DFT results

| Crystal | Symmetry | Case | experiment | Method | Remark | Result |
|---|---|---|---|---|---|---|
| cobalt vanadium selenide Co₂VSe₄ | C2/m | - | - | r2SCAN+SOC | - | spin magnetization μ₀M 0.28 T |
| Ce₂SiO₄Te | Pbcm | - | Ce2SiO4Te (orthorhombic): density 6.356 g/cm³ (single crystal, 153 K, calculated from X-ray cell) | r2SCAN+U | - | hull distance 0.0 meV atom⁻¹; density 6.29 g/cc |
| ordered ZnTe₀.₅Se₀.₅ | P3m1 | - | - | r2SCAN+rVV10 | - | modulus of rigidity 26 GPa; Young's modulus 69 GPa |
| amorphous Zr93Al7 oxide | - | - | - | r2SCAN+rVV10 | a learned potential made the glass | density 5.416 g/cc; Young's modulus 143.756 GPa; mean coordination of the cations 6.475; mean bond length ⟨d⟩ 2.117 Å; energy of formation -3.640 eV per atom |
| HfZr2CoCu2Al3 | Amm2 | - | - | DFT (r2SCAN) | metallic, and in good metals electrons carry most of the heat | Pugh's ratio B/G 1.92; speed of sound (longitudinal) 5.75 km/s; shear sound velocity 3.18 km/s; vm 3.55 km/s; Debye temp. 418 K; lower limit of lattice thermal conductivity 1.1 W/mK |
| intermetallic Ru₃Pt | Imm2 | - | - | vdW-DF3-opt1 | - | DOS near EF (about ±0.2 eV) 1.088 states/eV per atom; mean magnitude of the group velocity on the Fermi surface 3.883 10⁵ m/s |
| Bi₃TeSe₆ | P2₁/m | - | - | r2SCAN+rVV10 | - | atomic volume 30.3 Å³/atom |
| rubidium cadmium fluoride RbCd₂F₅ | Immm | - | - | DFT (r2SCAN) | - | n(Rb 4p) per atom summed over filled states 6.0; barycentre of the filled part of the Rb 4p band referenced to the valence band edge Ev -7.43 eV; n(Cd 4d) per atom summed over filled states 10; barycentre of the filled part of the Cd 4d band referenced to the valence band edge Ev -4.80 eV; n(F 2p) per atom summed over filled states 5.8; barycentre of the filled part of the F 2p band referenced to the valence band edge Ev -1.49 eV |
| calcium bromide CaBr₄ | C2/m | - | - | hybrid DFT (HSE06) | - | calculated minimum direct band gap 3.16 eV |
| MoSeS | P-3m1 | point defect V(Mo), optimal growth conditions for forming the defect | - | r2SCAN+rVV10 with HSE06 band edges | - | defect formation energy ΔHD,q (q = +1, EF = EV) 4.12 eV; defect formation energy ΔHD,q (q = 0, EF = EV) 4.14 eV; defect formation energy ΔHD,q (q = -1, EF = EV) 4.52 eV; defect formation energy ΔHD,q (q = -2, EF = EV) 5.38 eV; defect formation energy ΔHD,q (q = -3, EF = EV) 6.57 eV; defect formation energy ΔHD,q (q = -4, EF = EV) 7.96 eV |
| Y4SnSb2Se | P2/m | - | - | r2SCAN+rVV10 | - | average Bader volume of Y 16.9 Å3; average Bader volume of Sn 41.3 Å3; average Bader volume of Sb 41.4 Å3; average Bader volume of Se 34.8 Å3 |
| V2CrRu | P4/mmm | - | - | DFT (r2SCAN) | - | plasma energy 4.91 eV; Fermi-surface rms average of vF 4.82 ×10⁵ m/s; product of electrical resistivity ρ and carrier mean free path λ 10.6 ×10⁻¹⁶ Ω m²; ωp,min 4.85 eV; Drude plasma energy (maximum over directions) 4.94 eV; ρλ along the most favorable axis 10.5 ×10⁻¹⁶ Ω m² |
| MoGe11N16 | P2/m | - | - | DFT (r2SCAN) | - | largest atomic spin magnetic moment 1.237 μ_B |
| zirconium molybdenum germanide ZrMoGe | Cmce | - | - | r2SCAN with the coupling to phonons | - | γ (r2SCAN) 7.37 mJ/(mol K²) |
| LaCuAu4Al2 | R-3m | - | - | DFT (r2SCAN) | - | reflectance at a wavelength of 450 nm 52 %; reflectance at a wavelength of 550 nm 69 %; reflectance at a wavelength of 633 nm 70 %; reflectance at a wavelength of 650 nm 69 % |
| GeSi₂C₂Sn | P3m1 | +5.4% [1-100]/[11-20] shear strain | - | r2SCAN+D3(BJ) | - | calculated bandgap 0.00 eV |
| (110) intermetallic ScMgGa₂ surface | P4/mmm | outermost layer ScMg, subsurface 2 Ga | - | DFT (r2SCAN) | - | electron work function 3.49 eV |
| TlPt2Se3 | P-3m1 | holes | - | HSE06+SOC | - | S (900 K, doping 1e+18 cm⁻³) 425 μV/K; S (900 K, doping 1e+19 cm⁻³) 451 μV/K; S (900 K, doping 1e+20 cm⁻³) 266 μV/K; S (900 K, doping 1e+21 cm⁻³) 99 μV/K |
| Ni₃TeO₆ | R3 | - | - | r2SCAN+U | - | magnetic moment per atom 0.00 Bohr magnetons per atom |
| intermetallic CuGa₂ | Fm-3m | - | - | DFT (r2SCAN) | - | real part of the dielectric constant at a wavelength of 633 nm -0.09; imaginary permittivity ε″ at 633 nm 17 |
| TbCu3Fe4O12 | Im-3 | - | - | r2SCAN+U | - | Tb-projected mean phonon frequency 97 cm-1; Cu-projected mean phonon frequency 270 cm-1; Fe-projected mean phonon frequency 253 cm-1; O-projected mean phonon frequency 443 cm-1 |
| potassium silver palladium fluoride KAgPd₂F₈ | P2/m | - | - | DFT (r2SCAN) | - | Vzz at the K nucleus -1.24 ×10²¹ V/m²; asymmetry parameter η of the K EFG tensor 0.77; size of the K NMR quadrupolar coupling CQ 1.80 MHz; highest nuclear quadrupole resonance frequency of potassium 0.987 MHz; Vzz at the Ag nucleus 5.47 ×10²¹ V/m²; asymmetry parameter η of the Ag EFG tensor 0.91 |
| magnesium nickel vanadium oxide Mg₃₀NiVO₃₂ | P4/mmm | - | - | r2SCAN+U | - | hole effective mass along [001] 40 m0 |
| praseodymium palladium oxide Pr₂Pd₂O₅ | P4₂/m | - | - | DFT (r2SCAN) | - | ab-plane effective electron mass 1.7 m0; electron effective mass me* along the c direction 1.2 m0 |
| RbLa2Br7 | Cmmm | - | - | r2SCAN+rVV10 | - | electron band mass 50.00 m0 |
| Y6SiAs2Te3 | C2/m | - | - | r2SCAN+rVV10 | - | reflectance at a wavelength of 450 nm 32 %; reflectance at a wavelength of 550 nm 31 %; reflectance at a wavelength of 633 nm 30 %; reflectance at a wavelength of 650 nm 31 % |
| KIF6 | R-3 | - | - | DFT (r2SCAN) | - | n-type DOS effective mass 8.7 m0; CB effective density of states at room temperature 6.5e+20 per cm³; energy offset of the second conduction band from the first 0.10 eV; hole effective mass 6.7 m0; valence band DOS mass 9.5 m0; Nv at room temperature 7.3e+20 per cm³ |
| (100) intermetallic V₃Ga₂ surface | P4/mbm | 13.0 Å thick film | - | r2SCAN+SOC | - | electron work function 4.39 eV |
| gadolinium yttrium oxide GdYO₃ | Pnma | - | - | DFT (r2SCAN) | - | n(Y 4d) per atom summed over filled states 1.2; barycentre of the filled part of the Y 4d band referenced to the valence band edge Ev -2.14 eV; n(Gd 5d) per atom summed over filled states 1.2; barycentre of the filled part of the Gd 5d band referenced to the valence band edge Ev -2.33 eV; n(Gd 4f) per atom summed over filled states 7.1; barycentre of the filled part of the Gd 4f band referenced to the valence band edge Ev -1.74 eV |
| Ag₂HgSiSe₃S | Cm | electrons as charge carriers | - | r2SCAN+SOC | The undoped crystal's own electrons and holes change the coefficient by 10 μV/K or more up to 10¹⁸ per cm³ at 900 K, and the second set's often at heavier doping and lower temperature too. Those values hang on the gap, and on giving electrons and holes the same relaxation time. r2SCAN usually makes a gap too narrow. HSE06 gives these bands a gap of 1.21 eV | S (300 K, doping 1e+18 cm⁻³) -282 μV/K; S (300 K, doping 1e+19 cm⁻³) -114 μV/K; S (300 K, doping 1e+20 cm⁻³) -37 μV/K |
| tetragonal Bi₂O₂Te(112) covered by cubic V₃Ge(111) | - | - | - | r2SCAN+rVV10 | this method failed a lab check: work of separation | interfacial work of separation 3.11 J/m² |
| W2O2IBr3 | P1 | - | - | r2SCAN+rVV10 | - | atomic volume 22.4 Å³/atom |